Computed values

compound & space group & case & theory & remark & result \\
\hline
Sr2CaP4 & Fdd2 & holes & r2SCAN+SOC & The undoped crystal's own electrons and holes change the coefficient by 10 μV/K or more up to 10¹⁸ per cm³ at 900 K, and the second set's often at heavier doping and lower temperature too. Those values hang on the gap, and on giving electrons and holes the same relaxation time. r2SCAN usually makes a gap too narrow. HSE06 gives these bands a gap of 1.50 eV & thermoelectric power (TEP) at 900 K with doping of 1e+18 per cubic centimetre 312 μV/K; thermoelectric power (TEP) at 900 K with doping of 1e+19 per cubic centimetre 562 μV/K; thermoelectric power (TEP) at 900 K with doping of 1e+20 per cubic centimetre 371 μV/K; thermoelectric power (TEP) at 900 K with doping of 1e+21 per cubic centimetre 174 μV/K \\
hexagonal PrBr$_{3}$ & No. 176 & hole transport & r2SCAN+SOC & - & thermoelectric power (TEP) at 900 K with doping of 1e+18 per cubic centimetre 773 μV/K; thermoelectric power (TEP) at 900 K with doping of 1e+19 per cubic centimetre 575 μV/K; thermoelectric power (TEP) at 900 K with doping of 1e+20 per cubic centimetre 378 μV/K; thermoelectric power (TEP) at 900 K with doping of 1e+21 per cubic centimetre 188 μV/K \\
monoclinic SbO(AsO$_{4}$) & No. 15 & hole transport & HSE06+SOC & - & thermoelectric power (TEP) at 900 K with doping of 1e+18 per cubic centimetre 840 μV/K; thermoelectric power (TEP) at 900 K with doping of 1e+19 per cubic centimetre 642 μV/K; thermoelectric power (TEP) at 900 K with doping of 1e+20 per cubic centimetre 444 μV/K; thermoelectric power (TEP) at 900 K with doping of 1e+21 per cubic centimetre 246 μV/K \\
BaCdS2 & Pnma & electrons & HSE06+SOC & - & thermoelectric power (TEP) at 900 K with doping of 1e+18 per cubic centimetre -501 μV/K; thermoelectric power (TEP) at 900 K with doping of 1e+19 per cubic centimetre -307 μV/K; thermoelectric power (TEP) at 900 K with doping of 1e+20 per cubic centimetre -139 μV/K \\
trigonal BaInAlF$_{6}$ & No. 156 & electron transport & r2SCAN+SOC & - & thermoelectric power (TEP) at 900 K with doping of 1e+18 per cubic centimetre -763 μV/K; thermoelectric power (TEP) at 900 K with doping of 1e+19 per cubic centimetre -565 μV/K; thermoelectric power (TEP) at 900 K with doping of 1e+20 per cubic centimetre -368 μV/K; thermoelectric power (TEP) at 900 K with doping of 1e+21 per cubic centimetre -181 μV/K \\
orthorhombic Ca$_{4}$BiNTe & No. 63 & electron transport & r2SCAN+SOC & The undoped crystal's own electrons and holes change the coefficient by 10 μV/K or more up to 10¹⁸ per cm³ at 900 K, and the second set's often at heavier doping and lower temperature too. Those values hang on the gap, and on giving electrons and holes the same relaxation time. r2SCAN usually makes a gap too narrow. HSE06 gives these bands a gap of 0.87 eV & thermoelectric power (TEP) at 900 K with doping of 1e+18 per cubic centimetre -276 μV/K; thermoelectric power (TEP) at 900 K with doping of 1e+19 per cubic centimetre -319 μV/K; thermoelectric power (TEP) at 900 K with doping of 1e+20 per cubic centimetre -150 μV/K \\
BaSrMgBi2 & Cmc21 & holes & r2SCAN+SOC & The undoped crystal's own electrons and holes change the coefficient by 10 μV/K or more up to 10¹⁹ per cm³ at 600 K and up to 10¹⁹ at 900 K, and the second set's often at heavier doping and lower temperature too. Those values, of which some even have their sign reversed, hang on the gap, and on giving electrons and holes the same relaxation time. r2SCAN usually makes a gap too narrow. HSE06 gives these bands a gap of 0.32 eV & thermoelectric power (TEP) at 900 K with doping of 1e+18 per cubic centimetre -8 μV/K; thermoelectric power (TEP) at 900 K with doping of 1e+19 per cubic centimetre 161 μV/K; thermoelectric power (TEP) at 900 K with doping of 1e+20 per cubic centimetre 168 μV/K \\
C15 Laves phase BaPd$_{2}$ & No. 227 & hole transport & r2SCAN+SOC & The undoped crystal's own electrons and holes change the coefficient by 10 μV/K or more up to 10²⁰ per cm³ at 300 K, up to 10²⁰ at 600 K and up to 10²¹ at 900 K, and the second set's often at heavier doping and lower temperature too. Those values, of which some even have their sign reversed, hang on the overlap, and on giving electrons and holes the same relaxation time. HSE06 gives these bands no gap & thermoelectric power (TEP) at 900 K with doping of 1e+18 per cubic centimetre -47 μV/K; thermoelectric power (TEP) at 900 K with doping of 1e+19 per cubic centimetre -47 μV/K; thermoelectric power (TEP) at 900 K with doping of 1e+20 per cubic centimetre -43 μV/K; thermoelectric power (TEP) at 900 K with doping of 1e+21 per cubic centimetre 15 μV/K \\
CuAu-I In$_{0.5}$Al$_{0.5}$As & - & electron transport & r2SCAN+SOC & - & thermoelectric power (TEP) at 900 K with doping of 1e+18 per cubic centimetre -376 μV/K; thermoelectric power (TEP) at 900 K with doping of 1e+19 per cubic centimetre -206 μV/K; thermoelectric power (TEP) at 900 K with doping of 1e+20 per cubic centimetre -148 μV/K \\
rock-salt PrP & - & hole transport & hybrid DFT (HSE06) & - & thermoelectric power (TEP) at 900 K with doping of 1e+18 per cubic centimetre -8 μV/K; thermoelectric power (TEP) at 900 K with doping of 1e+19 per cubic centimetre -7 μV/K; thermoelectric power (TEP) at 900 K with doping of 1e+20 per cubic centimetre 3 μV/K; thermoelectric power (TEP) at 900 K with doping of 1e+21 per cubic centimetre 61 μV/K \\
triclinic ZnSb$_{2}$F$_{12}$ & No. 2 & electron transport & r2SCAN+SOC & - & thermoelectric power (TEP) at 900 K with doping of 1e+18 per cubic centimetre -587 μV/K; thermoelectric power (TEP) at 900 K with doping of 1e+19 per cubic centimetre -390 μV/K; thermoelectric power (TEP) at 900 K with doping of 1e+20 per cubic centimetre -200 μV/K; thermoelectric power (TEP) at 900 K with doping of 1e+21 per cubic centimetre -58 μV/K \\
orthorhombic KLiO & No. 64 & hole transport & r2SCAN+SOC & - & thermoelectric power (TEP) at 900 K with doping of 1e+18 per cubic centimetre 886 μV/K; thermoelectric power (TEP) at 900 K with doping of 1e+19 per cubic centimetre 687 μV/K; thermoelectric power (TEP) at 900 K with doping of 1e+20 per cubic centimetre 489 μV/K; thermoelectric power (TEP) at 900 K with doping of 1e+21 per cubic centimetre 289 μV/K \\
trigonal K$_{3}$NaCr$_{2}$O$_{8}$ & - & hole transport & HSE06+SOC & - & thermoelectric power (TEP) at 900 K with doping of 1e+18 per cubic centimetre 888 μV/K; thermoelectric power (TEP) at 900 K with doping of 1e+19 per cubic centimetre 690 μV/K; thermoelectric power (TEP) at 900 K with doping of 1e+20 per cubic centimetre 492 μV/K; thermoelectric power (TEP) at 900 K with doping of 1e+21 per cubic centimetre 293 μV/K \\
orthorhombic Ba$_{2}$ScInS$_{5}$ & No. 36 & hole transport & r2SCAN+SOC & - & thermoelectric power (TEP) at 900 K with doping of 1e+18 per cubic centimetre 759 μV/K; thermoelectric power (TEP) at 900 K with doping of 1e+19 per cubic centimetre 560 μV/K; thermoelectric power (TEP) at 900 K with doping of 1e+20 per cubic centimetre 364 μV/K; thermoelectric power (TEP) at 900 K with doping of 1e+21 per cubic centimetre 182 μV/K \\
CaSeO4 & Cmce & electrons & HSE06+SOC & - & thermoelectric power (TEP) at 900 K with doping of 1e+18 per cubic centimetre -560 μV/K; thermoelectric power (TEP) at 900 K with doping of 1e+19 per cubic centimetre -363 μV/K; thermoelectric power (TEP) at 900 K with doping of 1e+20 per cubic centimetre -178 μV/K \\
monoclinic Sr$_{2}$Sn$_{3}$O$_{8}$ & No. 12 & hole transport & r2SCAN+SOC & The holes are so heavy that they may hop rather than move in bands, which the calculation assumes & thermoelectric power (TEP) at 900 K with doping of 1e+18 per cubic centimetre 854 μV/K; thermoelectric power (TEP) at 900 K with doping of 1e+19 per cubic centimetre 656 μV/K; thermoelectric power (TEP) at 900 K with doping of 1e+20 per cubic centimetre 458 μV/K; thermoelectric power (TEP) at 900 K with doping of 1e+21 per cubic centimetre 260 μV/K \\